Calculated properties

BaAg<sub>4</sub>As<sub>2</sub> in No. 166
functional: DFT (LDA)
volume of the unit cell (hexagonal axes): 430.4 Å³
number of atoms in the cell: 21
volume per atom: 20.50 Å³

Cu<sub>6</sub>SnSi in No. 25
functional: DFT (r2SCAN)
cell volume: 103.0 Å³
number of formula units Z: 1
volume per atom: 12.88 Å³

TlCu<sub>3</sub>S<sub>2</sub> in No. 194
functional: hybrid DFT (HSE06)
unit cell volume (Z = 2): 316.2 Å³

Sr<sub>4</sub>PtPd in No. 2
functional: DFT (r2SCAN)
unit cell volume: 237.2 Å³
number of atoms in the cell: 6

Li2ScMnSe4 in P2/m
functional: PET-OMat-S (machine-learned potential)
unit cell volume (Z = 1): 159.4 Å³

KCo2O4H in P-3m1
functional: DFT (r2SCAN)
unit cell volume (Z = 1): 74.00 Å³

Sr<sub>18</sub>Ni<sub>13</sub>O<sub>42</sub> in No. 1
functional: r²SCAN+U
cell volume: 926.4 Å³
number of atoms in the cell: 73
volume per atom: 12.69 Å³

Cd3PbSeTe3 in P3m1
functional: DFT-PBEsol
cell volume V: 280.8 Å³
number of formula units Z: 1
volume per atom: 35.10 Å³

Al<sub>2</sub>NP in No. 160
functional: DFT-PBEsol
unit cell volume (hexagonal axes, 12 atoms): 179.3 Å³

Sc<sub>2</sub>Zn in No. 62
functional: DFT (r2SCAN)
conventional cell volume (Z = 4): 245.3 Å³

Fe2Ni3Pd in P4/mmm
functional: hybrid DFT (HSE06)
remark: doubtful: it relaxed to a cell whose proportions differ from the given one's by over 8%
conventional cell volume (6 atoms): 74.16 Å³

lithium hexafluorotantalate in No. 148
functional: r²SCAN+rVV10
cell volume V (hexagonal axes): 296.2 Å³
number of atoms in the cell: 24
volume per atom: 12.34 Å³

CoAuAs<sub>4</sub> in No. 12
functional: rev-vdW-DF2
unit cell volume: 218.7 Å³
number of atoms in the cell: 12

CaRh<sub>2</sub>P<sub>2</sub> in No. 139
functional: DFT (r2SCAN)
volume of the conventional unit cell (Z = 2): 155.6 Å³

Au<sub>3</sub>Zn in No. 187
functional: SevenNet-0 (machine-learned potential)
unit cell volume (4 atoms): 70.28 Å³

Lu2O2ICl in P4mm
functional: r²SCAN+rVV10
unit cell volume: 118.7 Å³
number of formula units Z: 1